| compound | symmetry | system | functional | remark | computed band gap E_g [eV] |
|---|---|---|---|---|---|
| TaPtSe₄ | #164 | P-3m1-ordered, unlike-pair fraction 50% | HSE06+D3(BJ) | - | 0.00 |
| CdZn₂In₂O₆ | #160 | - | DSH | - | 2.99 |
| Sr₄OBr₆ | #186 | - | r2SCAN+rVV10 | - | 5.06 |
| NaHg₂Br | #63 | - | HSE06 | - | 0.00 |
| MnNi₂Ir | #123 | - | r2SCAN | - | 0.00 |
| TeS2 | P212121 | - | HSE06+D3(BJ) | - | 1.52 |
| SnGe₄Se₂Te₃ | #160 | - | HSE12 | - | 0.37 |
| MgIn₆Sn | #123 | - | r2SCAN | - | 0.00 |
| CsFeF₆ | #166 | - | WC | - | 1.70 |
| F | Cmce | - | r2SCANh | - | 5.07 |
| ordered Sn₀.₈₇₅Ge₀.₁₂₅O₂ | #71 | - | G0W0 with spin-orbit coupling | - | 3.33 |
| TaPt₂ | #71 | [100]–[010] shear strain: +2.4% | TM | - | 0.00 |
| KLiNpBr₅ | #15 | - | HSE06 | - | 3.60 |
| Bi₂Te₅ | #12 | - | LDA | doubtful: the gap is so narrow that the bands may be crossed or inverted | 0.08 |
| Rb₇O₂Br₃ | #139 | - | HSE06 | - | 1.70 |
| MnAu7 | I4/mmm | - | HSE06 | - | 0.00 |